When F$_5$K$_2$PdRb (space group P4/mbm, no. 127) is calculated with DFT (r2SCAN) (remark: has imaginary modes), the most negative vibrational frequency of the lattice is -17 cm^-1, the frequency of the highest phonon mode is 583 cm^-1 and the maximum ω$_{LO}$(Γ) is 583 cm^-1. We ran DFT (r2SCAN) on O$_{15}$Pb$_5$Ti$_2$Zr$_3$ (space group Cmm2, no. 35) (remark: has imaginary modes) and found that its most negative vibrational frequency of the lattice is -47 cm^-1, its frequency of the highest phonon mode is 851 cm^-1 and its maximum ω$_{LO}$(Γ) is 790 cm^-1. We ran DFT (r2SCAN) on SiP2O7 (space group P63/m) (remark: has imaginary modes) and found that its most negative vibrational frequency of the lattice is -37 cm^-1, its frequency of the highest phonon mode is 1297 cm^-1 and its maximum ω$_{LO}$(Γ) is 1292 cm^-1. When TlAlCl4 (space group Pnma) is calculated with r2SCAN+rVV10 (remark: has imaginary modes), the most negative vibrational frequency of the lattice is -21 cm^-1, the frequency of the highest phonon mode is 530 cm^-1 and the maximum ω$_{LO}$(Γ) is 530 cm^-1. We ran DFT (r2SCAN) on CuO$_{11}$V$_4$ (space group Cm, no. 8) (remark: has imaginary modes) and found that its most negative vibrational frequency of the lattice is -90 cm^-1, its frequency of the highest phonon mode is 1034 cm^-1 and its maximum ω$_{LO}$(Γ) is 1034 cm^-1. When K2TeBr6 (space group P4/mnc) is calculated with r2SCAN+rVV10 (remark: has imaginary modes), the most negative vibrational frequency of the lattice is -21 cm^-1, the frequency of the highest phonon mode is 225 cm^-1 and the maximum ω$_{LO}$(Γ) is 225 cm^-1. We ran r2SCAN+U on KTi2F7 (space group P2/m) (remark: has imaginary modes) and found that its most negative vibrational frequency of the lattice is -158 cm^-1, its frequency of the highest phonon mode is 652 cm^-1 and its maximum ω$_{LO}$(Γ) is 652 cm^-1. When F$_3$FeK (space group Cmmm, no. 65) is calculated with r2SCAN+U (remark: has imaginary modes), the most negative vibrational frequency of the lattice is -597 cm^-1, the frequency of the highest phonon mode is 538 cm^-1 and the maximum ω$_{LO}$(Γ) is 538 cm^-1. We ran DFT (r2SCAN) on CaCuF6 (space group P-1) (remark: has imaginary modes) and found that its most negative vibrational frequency of the lattice is -39 cm^-1, its frequency of the highest phonon mode is 688 cm^-1 and its maximum ω$_{LO}$(Γ) is 681 cm^-1. When CoH$_6$Li$_4$ (space group P4/mnc, no. 128) is calculated with DFT (r2SCAN) (remark: has imaginary modes), the most negative vibrational frequency of the lattice is -526 cm^-1 and the frequency of the highest phonon mode is 1577 cm^-1. When La$_2$MgO$_6$Rh (space group P$\bar{1}$, no. 2) is calculated with DFT (r2SCAN) (remark: has imaginary modes), the most negative vibrational frequency of the lattice is -58 cm^-1. When CoO$_6$SbSr$_2$ (space group C2/m, no. 12) is calculated with r2SCAN+U (remark: has imaginary modes), the most negative vibrational frequency of the lattice is -35 cm^-1 and the frequency of the highest phonon mode is 762 cm^-1. We ran DFT (r2SCAN) on Ca$_5$F$_2$N$_4$Ti (space group Amm2, no. 38) (remark: has imaginary modes) and found that its most negative vibrational frequency of the lattice is -78 cm^-1, its frequency of the highest phonon mode is 721 cm^-1 and its maximum ω$_{LO}$(Γ) is 706 cm^-1. When IrLaO$_6$Sr (space group P$\bar{3}$1c, no. 163) is calculated with DFT (r2SCAN) (remark: has imaginary modes), the most negative vibrational frequency of the lattice is -52 cm^-1. We ran r2SCAN+rVV10 on AuIrTe$_2$ (space group R$\bar{3}$m, no. 166) (remark: has imaginary modes) and found that its most negative vibrational frequency of the lattice is -21 cm^-1, its frequency of the highest phonon mode is 228 cm^-1 and its maximum ω$_{LO}$(Γ) is 226 cm^-1. When Cs4Fe3F10 (space group Cmce) is calculated with r2SCAN+U (remark: has imaginary modes), the most negative vibrational frequency of the lattice is -261 cm^-1, the frequency of the highest phonon mode is 490 cm^-1 and the maximum ω$_{LO}$(Γ) is 490 cm^-1. When BaS$_4$SiSn (space group P2$_1$/m, no. 11) is calculated with r2SCAN+rVV10 (remark: has imaginary modes), the most negative vibrational frequency of the lattice is -25 cm^-1, the frequency of the highest phonon mode is 569 cm^-1 and the maximum ω$_{LO}$(Γ) is 569 cm^-1. When AlF$_4$Rb (space group P4/mmm, no. 123) is calculated with DFT (r2SCAN) (remark: has imaginary modes), the most negative vibrational frequency of the lattice is -75 cm^-1, the frequency of the highest phonon mode is 779 cm^-1 and the maximum ω$_{LO}$(Γ) is 773 cm^-1. We ran DFT (r2SCAN) on Ag$_3$As$_2$InO$_8$ (space group C2/m, no. 12) (remark: has imaginary modes) and found that its most negative vibrational frequency of the lattice is -55 cm^-1, its frequency of the highest phonon mode is 874 cm^-1 and its maximum ω$_{LO}$(Γ) is 874 cm^-1. We ran r2SCAN+rVV10 on K2TcCl6 (space group Fm-3m) (remark: has imaginary modes) and found that its most negative vibrational frequency of the lattice is -24 cm^-1, its frequency of the highest phonon mode is 368 cm^-1 and its maximum ω$_{LO}$(Γ) is 360 cm^-1. When AgBi3O6 (space group P2/m) is calculated with DFT (r2SCAN) (remark: has imaginary modes), the most negative vibrational frequency of the lattice is -88 cm^-1, the frequency of the highest phonon mode is 596 cm^-1 and the maximum ω$_{LO}$(Γ) is 593 cm^-1. When KIrF6 (space group R-3) is calculated with DFT (r2SCAN) (remark: has imaginary modes), the most negative vibrational frequency of the lattice is -25 cm^-1, the frequency of the highest phonon mode is 683 cm^-1 and the maximum ω$_{LO}$(Γ) is 681 cm^-1. We ran DFT (r2SCAN) on the hafnium niobium oxide HfNbO4 (space group P21/c) (remark: has imaginary modes) and found that its most negative vibrational frequency of the lattice is -31 cm^-1. We ran DFT (r2SCAN) on B$_2$BaO$_6$Sc (space group R$\bar{3}$, no. 148) (remark: has imaginary modes) and found that its most negative vibrational frequency of the lattice is -17 cm^-1. When Ca$_2$OSe (space group P4/nmm, no. 129) is calculated with DFT (r2SCAN) (remark: has imaginary modes), the most negative vibrational frequency of the lattice is -41 cm^-1, the frequency of the highest phonon mode is 544 cm^-1 and the maximum ω$_{LO}$(Γ) is 544 cm^-1. When Ag$_2$Cr$_2$PS$_6$ (space group C2/m, no. 12) is calculated with DFT (r2SCAN) (remark: has imaginary modes), the most negative vibrational frequency of the lattice is -26 cm^-1, the frequency of the highest phonon mode is 424 cm^-1 and the maximum ω$_{LO}$(Γ) is 424 cm^-1. We ran r2SCAN+U on O$_{16}$P$_5$V$_2$ (space group P2/c, no. 13) (remark: has imaginary modes) and found that its most negative vibrational frequency of the lattice is -130 cm^-1. When CsI$_6$LaSn (space group P312, no. 149) is calculated with r2SCAN+rVV10 (remark: has imaginary modes), the most negative vibrational frequency of the lattice is -11 cm^-1, the frequency of the highest phonon mode is 159 cm^-1 and the maximum ω$_{LO}$(Γ) is 159 cm^-1. When F$_6$PbZr (space group Cmme, no. 67) is calculated with DFT (r2SCAN) (remark: has imaginary modes), the most negative vibrational frequency of the lattice is -28 cm^-1, the frequency of the highest phonon mode is 598 cm^-1 and the maximum ω$_{LO}$(Γ) is 596 cm^-1. We ran r2SCAN+U on MnSnF4 (space group P-1) (remark: has imaginary modes) and found that its most negative vibrational frequency of the lattice is -13 cm^-1, its frequency of the highest phonon mode is 486 cm^-1 and its maximum ω$_{LO}$(Γ) is 484 cm^-1.